Computed values

Within r²SCAN, AlGa4P3As2 (R3m) ((10-10)-plane biaxial strain: +1.5%) is found to have a static relative permittivity of 11.9.

Within GGA-PBEsol, Be3Zn3S5Se (P3m1) (-1% biaxial strain in the (0001) plane) is found to have a static relative permittivity of 8.4.

MnLi3AsO6 (C2) was studied in r2SCAN+U, where its calculated min. direct gap equals 3.21 eV.

AlPt6Cr (P4/mmm) was studied in r²SCAN, where its net magnetization equals 0.38 μB per atom.

NdCo3Ga2 (P6/mmm) was studied in r²SCAN, where its Vzz at the Ga nucleus equals -9.42 ×10²¹ V/m², its EFG asymmetry parameter η at the Ga site equals 0.76, its Ga quadrupolar coupling magnitude equals 38.9 MHz and its highest nuclear quadrupole resonance frequency of gallium equals 21.3 MHz.

Within r2SCAN+rVV10, Lu2NaCsTe4 (Cmcm) is found to have a crystallographic density Dx of 6.21 g/cc, an energy above the lowest-energy combination of other phases of 167 meV per atom and a cohesive energy (E_coh) of 4.01 eV per atom.

Pd4MgLa (F-43m) was studied in r²SCAN, where its absorption cross section per particle volume (C_abs/V) for a small sphere immersed in water, 400 to 700 nm equals 19 μm²/μm³ and its absorption cross section per particle volume (C_abs/V) for a small sphere immersed in water, 700 to 1350 nm equals 5.1 μm²/μm³.

InSc2S (R3m) was studied in r²SCAN, where its cell parameter a equals 3.555 Å, its lattice parameter c equals 23.10 Å, its crystallographic density Dx equals 4.665 g/cc and its mean nearest-neighbour (NN) spacing equals 2.682 Å.

Within r²SCAN, GaPd3Sr2Si4 (P-4m2) is found to have an electronic density of states at the Fermi level N(EF) of 0.35 per eV per atom.

SnPtRh (P63/mmc) was studied in r²SCAN, where its Sn 5p orbital occupancy per atom equals 2.5 and its tin 5p band centre (filled states only, Fermi level at zero) equals -4.47 eV.

Within r2SCAN+rVV10, CeTlP2Se6 (P21/c) is found to have an E_hull of 0.0 meV per atom, a cohesive energy (E_coh) of 3.79 eV per atom, a crystallographic density Dx of 5.50 g/cc and a formation energy per atom including spin-orbit coupling of -0.769 eV per atom.

Fe5O3F7 (C2) was studied in r2SCAN+U, where its E_hull equals 36 meV per atom and its crystallographic density Dx equals 4.43 g/cc.